Computed values

r2SCAN+rVV10 run on Tl2HgSn3Cl8 in R3m finished: band center ε_5s − E_VBM of occupied Sn states = -4.80 eV, number of 5p electrons per tin atom in filled states = 1.3, number of 3p electrons per chlorine atom in filled states = 5.4, band center ε_3p − E_VBM of occupied Cl states = -2.81 eV
r²SCAN run on RbCuUS4 in P-1 finished: band center ε_5f − E_VBM of occupied U states = -1.00 eV, number of 3p electrons per sulfur atom in filled states = 4.5, band center ε_3p − E_VBM of occupied S states = -2.66 eV
r2SCAN+rVV10 run on CeAgIBr4 in C2/m finished: band center ε_5p − E_VBM of occupied I states = -1.30 eV, number of 4p electrons per bromine atom in filled states = 5.3, band center ε_4p − E_VBM of occupied Br states = -1.85 eV
r2SCAN+rVV10 run on AsCl6CsSr in P312 finished: band center ε_3p − E_VBM of occupied Cl states = -1.71 eV
r2SCAN+rVV10 run on La4MnSe7 in Cm finished: band center ε_4p − E_VBM of occupied Se states = -1.99 eV
r2SCAN+rVV10 run on As2GaLiRb2 in Ibam finished: band center ε_4s − E_VBM of occupied As states = -9.70 eV, number of 4p electrons per arsenic atom in filled states = 4.3, band center ε_4p − E_VBM of occupied As states = -1.60 eV
r2SCAN+rVV10 run on AgIn5S4Se4 in P-42m finished: band center ε_4p − E_VBM of occupied Se states = -2.48 eV, number of 3p electrons per sulfur atom in filled states = 4.6, band center ε_3p − E_VBM of occupied S states = -3.42 eV
r2SCAN+rVV10 run on K2GaAsI6 in R3 finished: band center ε_4s − E_VBM of occupied As states = -11.52 eV, number of 4p electrons per arsenic atom in filled states = 2.8, number of 5p electrons per iodine atom in filled states = 5.3, band center ε_5p − E_VBM of occupied I states = -3.00 eV
r2SCAN+rVV10 run on AgK3Np2Se6 in C2/m finished: band center ε_5f − E_VBM of occupied Np states = -0.99 eV, number of 4p electrons per selenium atom in filled states = 4.7, band center ε_4p − E_VBM of occupied Se states = -1.96 eV
r2SCAN+rVV10 run on AgAsS2 in P21/c finished: band center ε_3p − E_VBM of occupied S states = -3.20 eV
r2SCAN+rVV10 run on Br4Hg2InTl in P1 finished: band center ε_5s − E_VBM of occupied In states = -7.12 eV, number of 5p electrons per indium atom in filled states = 1.5, number of 4p electrons per bromine atom in filled states = 5.4, band center ε_4p − E_VBM of occupied Br states = -2.65 eV
r2SCAN+rVV10 run on CsThBr5 in C2/c finished: band center ε_4p − E_VBM of occupied Br states = -1.24 eV
r2SCAN+rVV10 run on BrGd2H2I3 in P3m1 finished: band center ε_5p − E_VBM of occupied I states = -1.72 eV, number of 4p electrons per bromine atom in filled states = 5.3, band center ε_4p − E_VBM of occupied Br states = -2.63 eV
r2SCAN+rVV10 run on AgCl6InTl in C2 finished: band center ε_5s − E_VBM of occupied In states = -6.83 eV, number of 5p electrons per indium atom in filled states = 1.4, number of 3p electrons per chlorine atom in filled states = 5.4, band center ε_3p − E_VBM of occupied Cl states = -2.29 eV